Calculated properties

| compound | symmetry | system | theory | longest distance from Ni to its first shell of neighbours [Å] | mean transverse strain [%] |
|---|---|---|---|---|---|
| Ni<sub>3</sub>Ta | Pmmn | under uniaxial strain of -1% in the [100] direction | r²SCAN | 2.696 | 0.288 |